DFT results

Within LDA, orthorhombic VSTe (space group I2₁2₁2₁) is found to have a volume of the conventional unit cell (12 atoms) of 283.4 Å³. Within r2SCAN+rVV10, rhombohedral Y₆TeO₁₂ (space group R3̄) is found to have a cell volume V (hexagonal axes) of 767.2 Å³ and a number of atoms in the cell of 57. ZrTa2Rh9 (space group P-3m1) was studied in GGA-PBEsol, where its cell volume V (Z = 1) equals 173.1 Å³ and its volume per atom equals 14.43 Å³. tetragonal Fe₅Co₂Pt₂Ni (space group P4mm) was studied in GGA-PBEsol, where its unit cell volume (Z = 1) equals 119.7 Å³. orthorhombic niobium digermanide (NbGe₂) (space group Fddd) was studied in GGA-PBEsol, where its unit cell volume equals 383.1 Å³ and its number of atoms in the cell equals 24. tetragonal La₂Rh₄FeAs₃ (space group P4̄m2) was studied in GGA-PBEsol, where its conventional cell volume equals 177.3 Å³, its number of atoms in the cell equals 10 and its volume per atom equals 17.73 Å³. Within HSE, Mn3Si (space group Fm-3m) (remark: doubtful: the run may have ended in a false, metastable or unconverged electronic or spin state) is found to have a unit-cell volume (16 atoms) of 173.0 Å³. Within r2SCAN+rVV10, orthorhombic RbNaNi₂RhPtAl₂Si₂ (space group Pmm2) is found to have a unit cell volume of 182.7 Å³ and a number of formula units Z of 1. orthorhombic Ti₂IrCo₅ (space group Amm2) was studied in LDA, where its volume of the unit cell equals 181.4 Å³, its number of formula units Z equals 2 and its volume per atom equals 11.34 Å³. hexagonal zinc telluride (ZnTe) (space group P6₃/mmc) was studied in SevenNet-l3i5 (machine-learned potential), where its unit cell volume equals 96.98 Å³, its number of formula units Z equals 2 and its volume per atom equals 24.24 Å³. Within GGA-PBEsol, trigonal GaB₅P₆ (space group P31m) is found to have a conventional cell volume (12 atoms) of 152.8 Å³. orthorhombic Pt₅Ag₃ (space group Cmmm) was studied in PET-OMat-S (machine-learned potential), where its cell volume (Z = 2) equals 260.0 Å³. Within r²SCAN, ThRhC2 (space group Amm2) is found to have a unit cell volume of 116.3 Å³ and a number of formula units Z of 2. Ga3In2P4Sb (space group Imm2) was studied in GGA-PBEsol, where its cell volume V equals 474.2 Å³, its number of atoms in the cell equals 20 and its volume per atom equals 23.71 Å³. Within GGA-PBE, Li2Cu2HfS4 (space group Pma2) is found to have a unit cell volume (Z = 2) of 371.5 Å³. Within LDA, CdI2-type germanium diiodide (space group P3̄m1) is found to have a volume of the conventional unit cell of 99.07 Å³, a number of atoms in the cell of 3 and a volume per atom of 33.02 Å³. Within r²SCAN, tetragonal Ta₂NiH₂ (space group I4/mmm) is found to have a unit-cell volume (10 atoms) of 102.6 Å³. monoclinic TiNi₈Ga₃ (space group P2/m) was studied in r²SCAN, where its unit-cell volume (Z = 1) equals 137.5 Å³. tetragonal HfTiCu (space group P4/mmm) was studied in PET-OMat-S (machine-learned potential), where its cell volume equals 102.4 Å³, its number of formula units Z equals 2 and its volume per atom equals 17.07 Å³. Within SevenNet-l3i5 (machine-learned potential), tetragonal Ag₂AlH₅ (space group P4/mmm) is found to have a volume of the unit cell (8 atoms) of 84.90 Å³ and a volume per atom of 10.61 Å³. SrHgO2 (space group P2/c) was studied in r²SCAN, where its unit-cell volume (8 atoms) equals 150.0 Å³. A15 Zr₃Au was studied in r²SCAN, where its conventional cell volume (Z = 2) equals 167.0 Å³ and its volume per atom equals 20.88 Å³. tetragonal Pb₄MgTeSe₄ (space group I4/m) was studied in PET-OMAD-S (machine-learned potential), where its volume of the conventional unit cell (Z = 2) equals 557.0 Å³ and its volume per atom equals 27.85 Å³. orthorhombic IrCo₂Al₃ (space group Cmmm) was studied in HSE, where its cell volume V equals 143.4 Å³ and its number of atoms in the cell equals 12.